formula  space group  theory  result
hexagonal La₂Cl₃Br₃  P6̄  WC  unit cell volume 223.5 Å³; number of formula units Z 1
orthorhombic tantalum phosphide  Pnma  AM05  unit cell volume (Z = 4) 124.6 Å³
tetragonal InGaSe₂  P4/mmm  SCAN  volume of the conventional unit cell 91.54 Å³; number of formula units Z 1
hexagonal MoNb₂N₃  P6̄m2  DFT-PBEsol  unit cell volume (Z = 1) 62.41 Å³
CsCl-type TiRu  -  MACE-MPA-0 (machine-learned potential)  volume of the unit cell (2 atoms) 29.13 Å³
t-tellurium  -  DFT (LDA)  conventional cell volume 96.34 Å³; number of atoms in the cell 3
cubic Mo₃Pb  Pm3̄n  MACE-MPA-0 (machine-learned potential)  cell volume 136.4 Å³; number of atoms in the cell 8
ZrTi5Fe4Cu2  I4/mmm  DFT (LDA)  unit-cell volume 312.2 Å³; number of atoms in the cell 24
zinc-blende Sn₀.₅Ge₀.₅  -  SevenNet-l3i5 (machine-learned potential)  cell volume V 231.4 Å³; number of atoms in the cell 8
tetragonal NiCu  P4/nmm  DFT-r2SCAN  unit-cell volume (Z = 2) 43.84 Å³
La2SbAs  R-3m  DFT-PBEsol  unit cell volume (hexagonal axes) 371.2 Å³; number of formula units Z 3
Sn3Si3N8  Pm  PBEsol+D3(BJ)  volume of the unit cell 182.8 Å³; number of formula units Z 1
tetragonal AgV₂Ga₄  I4/mmm  r²SCAN+rVV10  cell volume 215.3 Å³; number of formula units Z 2
tetragonal RhPd₃Zn₄  P4/mmm  DFT-PBEsol  unit cell volume 108.0 Å³; number of atoms in the cell 8
orthorhombic ordered Nb₀.₅Ta₀.₅Al  Cmmm  DFT-HSE06  cell volume V 132.4 Å³; number of atoms in the cell 8
rhombohedral Tb₂CBr₂  R3̄m  r²SCAN+D4  volume of the unit cell (hexagonal axes) 362.4 Å³; number of atoms in the cell 15; volume per atom 24.16 Å³